Computed values

compound; space group; case; functional; total energy with respect to the I-4-ordered phase [meV/atom]
AgCuZnSnSe4; C2; C2 configuration; HSE06; -4.213